{"formula": "ordered CuAlTe₁.₅Se₀.₅", "sg": "C2", "xc": "r2SCAN and r2SCAN+rVV10", "remark": "signs depend on the cell's orientation", "electro-optic tensor element r43 [pm/V]": -1.51, "electro-optic tensor element r32 [pm/V]": -1.46, "electro-optic tensor element r63 [pm/V]": -1.35, "electro-optic tensor element r52 [pm/V]": -1.28, "electro-optic tensor element r41 [pm/V]": -1.23, "electro-optic tensor element r12 [pm/V]": 1.04}
{"formula": "Ge1 Te4 Zn2", "sg": "I4̄2m", "xc": "r2SCAN and r2SCAN+rVV10", "remark": "signs depend on the cell's orientation", "electro-optic tensor element r41 [pm/V]": 7.04, "electro-optic tensor element r63 [pm/V]": 6.88}
{"formula": "ordered Ga₀.₅Al₀.₅PO₄", "sg": "C2", "xc": "r²SCAN", "remark": "signs depend on the cell's orientation", "electro-optic tensor element r61 [pm/V]": 0.58, "electro-optic tensor element r32 [pm/V]": -0.57, "electro-optic tensor element r63 [pm/V]": 0.50, "electro-optic tensor element r12 [pm/V]": 0.36, "electro-optic tensor element r41 [pm/V]": 0.34, "electro-optic tensor element r43 [pm/V]": -0.16}
{"formula": "Al4 As4 Se1 Zn1", "sg": "R3m", "xc": "r²SCAN", "remark": "signs depend on the cell's orientation", "electro-optic tensor element r33 [pm/V]": -1.31, "electro-optic tensor element r22 [pm/V]": 1.04, "electro-optic tensor element r51 [pm/V]": 0.88, "electro-optic tensor element r13 [pm/V]": 0.88}
{"formula": "AlAs3O9", "sg": "Cc", "xc": "r²SCAN", "remark": "signs depend on the cell's orientation", "electro-optic tensor element r11 [pm/V]": 1.08, "electro-optic tensor element r42 [pm/V]": 0.92, "electro-optic tensor element r23 [pm/V]": 0.89, "electro-optic tensor element r13 [pm/V]": -0.54, "electro-optic tensor element r33 [pm/V]": -0.38, "electro-optic tensor element r31 [pm/V]": -0.32}
{"formula": "As1 Ba4 O1 Sb1", "sg": "I4mm", "xc": "r2SCAN and r2SCAN+rVV10", "remark": "signs depend on the cell's orientation", "electro-optic tensor element r33 [pm/V]": -5.52, "electro-optic tensor element r51 [pm/V]": 4.38, "electro-optic tensor element r13 [pm/V]": 3.09}
{"formula": "zinc-blende CdS", "sg": "F4̄3m", "xc": "r²SCAN", "remark": "signs depend on the cell's orientation", "electro-optic tensor element r41 [pm/V]": -3.40}
{"formula": "ordered Cd₀.₅Zn₀.₅Te₀.₂₅Se₀.₇₅", "sg": "C2", "xc": "r2SCAN and r2SCAN+rVV10", "remark": "signs depend on the cell's orientation", "electro-optic tensor element r63 [pm/V]": 1.99, "electro-optic tensor element r22 [pm/V]": 0.16}
{"formula": "C₂H₄AgN₅O₅", "sg": "Cc", "xc": "r2SCAN and r2SCAN+rVV10", "remark": "signs depend on the cell's orientation", "electro-optic tensor element r23 [pm/V]": 0.56, "electro-optic tensor element r62 [pm/V]": 0.38, "electro-optic tensor element r21 [pm/V]": -0.35, "electro-optic tensor element r13 [pm/V]": -0.14}
{"formula": "Ba2 O5 Te1", "sg": "C2", "xc": "r²SCAN", "remark": "signs depend on the cell's orientation", "electro-optic tensor element r61 [pm/V]": -0.37, "electro-optic tensor element r12 [pm/V]": -0.22}
{"formula": "Bi1 Cu2 O2 S2 Y1", "sg": "P4mm", "xc": "r²SCAN", "remark": "signs depend on the cell's orientation", "electro-optic tensor element r51 [pm/V]": -14.1, "electro-optic tensor element r13 [pm/V]": -5.21, "electro-optic tensor element r33 [pm/V]": 4.33}
{"formula": "O8 Sc1 V2 Y1", "sg": "I4̄m2", "xc": "r²SCAN", "remark": "signs depend on the cell's orientation", "electro-optic tensor element r13 [pm/V]": 4.20, "electro-optic tensor element r51 [pm/V]": 1.67}
{"formula": "Ga4 S7 Sn1", "sg": "Pc", "xc": "r²SCAN", "remark": "signs depend on the cell's orientation", "electro-optic tensor element r21 [pm/V]": 1.27, "electro-optic tensor element r53 [pm/V]": -1.14, "electro-optic tensor element r42 [pm/V]": 0.98, "electro-optic tensor element r62 [pm/V]": 0.23}